Simulation summary

According to DFT-r2SCAN, Ca₈IrPd₂ (C2/m, #12) has an occupation n_5d per Ir atom of 8.9, a mean energy of the filled iridium 5d states measured from the Fermi level of -1.93 eV, an occupation n_4d per Pd atom of 9.7 and a mean energy of the filled palladium 4d states measured from the Fermi level of -2.90 eV. According to DFT-r2SCAN, La₈AuIn₂ (C2/m, #12) has an occupation n_5s per In atom of 1.1, a mean energy of the filled indium 5s states measured from the Fermi level of -5.40 eV, an occupation n_5p per In atom of 2.1 and a mean energy of the filled indium 5p states measured from the Fermi level of -1.44 eV. According to DFT-r2SCAN, NaZn₄As₃ (R3̄m, #166) has an occupation n_3d per Zn atom of 10, an occupied Zn 3d band center relative to the valence band maximum of -7.57 eV, an occupation n_4s per As atom of 1.8, an occupied As 4s band center relative to the valence band maximum of -11.17 eV, an occupation n_4p per As atom of 4.7 and an occupied As 4p band center relative to the valence band maximum of -2.99 eV. At the DFT-r2SCAN level, Sc₆GeTe₃Se₂ (C2/m, #12) shows an occupation n_3d per Sc atom of 1.9, a mean energy of the filled scandium 3d states measured from the Fermi level of -2.83 eV, an occupation n_4s per Ge atom of 1.4, a mean energy of the filled germanium 4s states measured from the Fermi level of -9.08 eV, an occupation n_4p per Ge atom of 3.4 and a mean energy of the filled germanium 4p states measured from the Fermi level of -2.50 eV. At the r2SCAN+rVV10 level, C₁₆H₃₆I₈N₄O₄Pb₃ (P1̄, #2) shows an occupation n_6p per Pb atom of 1.5, an occupied Pb 6p band center relative to the valence band maximum of -3.12 eV, an occupation n_2p per C atom of 2.8, an occupied C 2p band center relative to the valence band maximum of -5.97 eV, an occupation n_2p per O atom of 4.4 and an occupied O 2p band center relative to the valence band maximum of -4.15 eV. At the DFT-r2SCAN level, Zr₂PtGa₈ (P4/mmm, #123) shows an occupation n_4p per Ga atom of 2.0 and a mean energy of the filled gallium 4p states measured from the Fermi level of -4.32 eV. At the DFT-r2SCAN level, AmRe₃O₁₂ (P6₃/m, #176) shows an occupation n_6d per Am atom of 1.1, an occupied Am 6d band center relative to the valence band maximum of -5.21 eV, an occupation n_5f per Am atom of 6.1, an occupied Am 5f band center relative to the valence band maximum of -0.45 eV, an occupation n_5d per Re atom of 3.8 and an occupied Re 5d band center relative to the valence band maximum of -5.95 eV. According to r2SCAN+rVV10, Pd₄InSb₁₂ (Im3̄, #204) has an occupation n_4d per Pd atom of 9.2, a mean energy of the filled palladium 4d states measured from the Fermi level of -4.09 eV, an occupation n_5s per In atom of 1.8, a mean energy of the filled indium 5s states measured from the Fermi level of -4.43 eV, an occupation n_5p per In atom of 1.3 and an occupation n_5s per Sb atom of 1.7. At the r2SCAN+rVV10 level, PbBiBr₅ (P2₁/m, #11) shows an occupation n_6s per Pb atom of 2.0, an occupied Pb 6s band center relative to the valence band maximum of -6.17 eV, an occupation n_6p per Pb atom of 1.4, an occupation n_6s per Bi atom of 2.0, an occupied Bi 6s band center relative to the valence band maximum of -9.57 eV and an occupation n_6p per Bi atom of 2.0. At the DFT-r2SCAN level, Nb₂Ru₅Ir (Pbam, #55) shows an occupation n_4d per Nb atom of 4.1, a mean energy of the filled niobium 4d states measured from the Fermi level of -2.93 eV, an occupation n_4d per Ru atom of 7.2, a mean energy of the filled ruthenium 4d states measured from the Fermi level of -2.64 eV, an occupation n_5d per Ir atom of 7.8 and a mean energy of the filled iridium 5d states measured from the Fermi level of -3.36 eV. According to DFT-r2SCAN, Y8CoGa2 (C2/m) has an occupation n_4p per Ga atom of 2.6 and a mean energy of the filled gallium 4p states measured from the Fermi level of -1.74 eV. According to DFT-r2SCAN, LuPbH (P6̄m2, #187) has an occupation n_5d per Lu atom of 2.2, a mean energy of the filled lutetium 5d states measured from the Fermi level of -3.26 eV, an occupation n_4f per Lu atom of 14, a mean energy of the filled lutetium 4f states measured from the Fermi level of -5.35 eV, an occupation n_6s per Pb atom of 1.5 and a mean energy of the filled lead 6s states measured from the Fermi level of -8.77 eV. According to DFT-r2SCAN, ordered Sr₀.₂₅Ca₀.₇₅Ag₂ (R3m, #160) has an occupation n_4d per Ag atom of 9.9 and a mean energy of the filled silver 4d states measured from the Fermi level of -4.93 eV. According to r2SCAN+rVV10, Cs₃AlSb₂ (Ibam, #72) has an occupation n_5p per Cs atom of 6.0, an occupied Cs 5p band center relative to the valence band maximum of -9.86 eV, an occupation n_3p per Al atom of 2.0, an occupation n_5s per Sb atom of 1.6, an occupied Sb 5s band center relative to the valence band maximum of -8.21 eV and an occupation n_5p per Sb atom of 4.3. At the DFT-r2SCAN level, CaGdGa₃O₇ (Cmm2, #35) shows an occupation n_5d per Gd atom of 1.1, an occupied Gd 5d band center relative to the valence band maximum of -2.19 eV, an occupation n_4f per Gd atom of 7.1, an occupied Gd 4f band center relative to the valence band maximum of -2.47 eV, an occupation n_4s per Ga atom of 0.5 and an occupied Ga 4s band center relative to the valence band maximum of -4.97 eV. According to DFT-r2SCAN, Co(IO₃)₂ (P2₁, #4) has an occupation n_3d per Co atom of 7.2, an occupied Co 3d band center relative to the valence band maximum of -1.99 eV, an occupation n_5p per I atom of 2.1, an occupied I 5p band center relative to the valence band maximum of -6.62 eV, an occupation n_2p per O atom of 4.8 and an occupied O 2p band center relative to the valence band maximum of -4.08 eV.